Crystal & Symmetry & Theory & Remark & Result \\
\hline
Zn8SeS7 & Pmn21 & r2SCAN+rVV10 & - & conventional cell volume 631.4 Å³; number of atoms in the cell 32; volume per atom 19.73 Å³ \\
Au$_3$Ni$_2$Ti$_3$ & P$\bar{6}$2m & MACE-MPA-0 (machine-learned potential) & - & conventional cell volume (8 atoms) 124.4 Å³ \\
GaInSc$_2$N$_4$ & Cmmm & PBEsol & - & conventional cell volume 178.0 Å³; number of formula units Z 2 \\
AlPO3 & R-3 & r2SCAN+rVV10 & - & conventional cell volume (hexagonal axes) 344.1 Å³; number of formula units Z 6 \\
Pt$_7$Si & Fm$\bar{3}$m & OFR2 & - & conventional cell volume 475.1 Å³; number of atoms in the cell 32 \\
ordered GeS$_{0.5}$Se$_{0.25}$Te$_{0.25}$ & Cm & RPBE & doubtful: it relaxed to a cell whose proportions differ from the given one's by over 8% & conventional cell volume (16 atoms) 413.4 Å³ \\
Al$_2$GeSe$_2$ & P$\bar{3}$m1 & HSE06+D3 & - & conventional cell volume (Z = 2) 236.4 Å³; volume per atom 23.64 Å³ \\
SnSi2O6 & C222 & PET-OMAD-S+D3(BJ) (machine-learned potential) & - & conventional cell volume (18 atoms) 287.9 Å³ \\
BaCaCd2Bi4 & Imma & PET-OMAD-S (machine-learned potential) & - & conventional cell volume 967.3 Å³; number of atoms in the cell 32 \\
CdPtF4 & I4/mcm & r2SCAN & - & conventional cell volume (24 atoms) 320.2 Å³ \\
Ga$_3$As$_2$Sb & P3m1 & PET-MAD-S 1.6 (machine-learned potential) & - & conventional cell volume 297.7 Å³; number of atoms in the cell 12; volume per atom 24.81 Å³ \\
PtCo$_8$ & I4/mmm & PET-OMat-S (machine-learned potential) & - & conventional cell volume 206.4 Å³; number of atoms in the cell 18; volume per atom 11.47 Å³ \\
Ge2Si5C & I-4 & HSE06 & - & conventional cell volume (16 atoms) 280.5 Å³; volume per atom 17.53 Å³ \\
rock-salt NbC & Fm-3m & PBEsol & - & conventional cell volume (8 atoms) 88.03 Å³ \\
YFeS3 & Pm-3m & PET-OMat-S (machine-learned potential) & - & conventional cell volume (5 atoms) 91.91 Å³ \\
TiBa$_3$S$_5$ & I4/mcm & r2SCAN & - & conventional cell volume 1004 Å³; number of atoms in the cell 36; volume per atom 27.88 Å³ \\